DFT results

Q: What does HSE06 give for triclinic Zn2Ti3Ta2O13 (No. 2)?
A: The B (HSE06) is 171 GPa, the shear modulus (HSE06) is 72 GPa and the HSE06 Young's modulus is 189 GPa.

Q: What does HSE06+D3 give for TlSbO3 (P-31c)?
A: The B (HSE06) is 44 GPa, the shear modulus (HSE06) is 27 GPa and the HSE06 Young's modulus is 66 GPa.